Simulation summary

- Rb2LiGaF6 in Fm-3m: DFT-PBEsol unit cell volume (Z = 4) 542.4 Å³
- Mg$_{2}$PBr in No. 160: PBE+D3(BJ) unit-cell volume (hexagonal axes) 317.6 Å³, number of atoms in the cell 12, volume per atom 26.47 Å³
- Rb4HClBr2 in P2/m: SCAN+rVV10 conventional cell volume 286.7 Å³, number of formula units Z 1, volume per atom 35.83 Å³
- Bi$_{2}$MnSe$_{4}$ in No. 12: r2SCAN+rVV10 volume of the unit cell (Z = 4) 739.2 Å³
- TlSrBr$_{3}$ in No. 161: DFT (LDA) unit cell volume (hexagonal axes, Z = 6) 1069 Å³, volume per atom 35.62 Å³
- AgInSnSe$_{2}$S$_{2}$ in No. 74: r2SCAN+rVV10 volume of the unit cell 668.9 Å³, number of atoms in the cell 28, volume per atom 23.89 Å³
- FeSnF$_{4}$ in No. 79: r2SCAN+U volume of the unit cell (12 atoms) 249.7 Å³, volume per atom 20.81 Å³
- monazite-type LaVO$_{4}$: r2SCANh cell volume V (Z = 4) 332.4 Å³, volume per atom 13.85 Å³